We ran r2SCAN+U on Rb2MoF6 (space group I4/m) (remark: the magnetic order is undecided) and found that its largest atomic moment is 1.09 μB, its magnetisation is 0.14 T and its lead of parallel spins over the best other order is 0.0 meV per magnetic atom.

We ran r²SCAN on Gd3CdN (space group Pm-3m) and found that its largest atomic moment is 7.03 μB, its magnetisation is 0.00 T, its size of the spin polarisation at Fermi level is 0.0 % and its lead of parallel spins over the best other order is -2 meV per magnetic atom.

When Rb2MgVF6 (space group Fm-3m) is calculated with r2SCAN+U (remark: the magnetic order is undecided), the largest atomic moment is 2.30 μB, the magnetisation is 0.25 T and the lead of parallel spins over the best other order is 0.0 meV per magnetic atom.

We ran r²SCAN on ReSiO4 (space group I4_1md, tetragonal) and found that its largest atomic moment is 1.29 μB, its magnetisation is 0.00 T and its lead of parallel spins over the best other order is -219 meV per magnetic atom.